DFT results

We ran PBE on body-centered tetragonal zinc(II) oxide and found that its conventional cell volume (8 atoms) is 103.9 Å³.
We ran r²SCAN on Li$_{2}$Mg$_{3}$F$_{8}$ [C2/m] and found that its cell volume (Z = 2) is 267.0 Å³.
When Li$_{2}$CuSiO$_{4}$ [I$\bar{4}$2m] is calculated with r²SCAN, the unit cell volume (Z = 2) is 159.4 Å³.
When NbO$_{2}$ (niobium(IV) oxide) [Pna2$_{1}$] is calculated with r²SCAN, the unit cell volume is 281.8 Å³ and the number of atoms in the cell is 24.
When WGeSi [P4/mmm] is calculated with PET-OMat-S (machine-learned potential), the unit cell volume (6 atoms) is 87.14 Å³ and the volume per atom is 14.52 Å³.
When Zr$_{2}$Fe$_{21}$B$_{6}$ [Fm$\bar{3}$m] is calculated with r²SCAN, the unit cell volume (116 atoms) is 1269 Å³.
We ran PBEsol on TaNbV3 [Cm] and found that its unit cell volume is 148.9 Å³ and its number of formula units Z is 2.
When D023 zirconium trialuminide is calculated with PBE, the cell volume V (Z = 4) is 279.4 Å³.
When ScTi$_{3}$C$_{4}$ [Pm$\bar{3}$m] is calculated with r²SCAN, the conventional cell volume (Z = 1) is 85.44 Å³.
When HfMoN [P4/nmm] is calculated with r2SCAN+rVV10+SOC, the unit cell volume is 78.22 Å³ and the number of atoms in the cell is 6.
When TlCdFI2 [P21/m] is calculated with rVV10, the volume of the conventional unit cell (10 atoms) is 312.9 Å³.
When Ba(OH)Br (barium hydroxide bromide) [P6$_{3}$mc] is calculated with r²SCAN, the cell volume V (Z = 2) is 190.5 Å³ and the volume per atom is 23.81 Å³.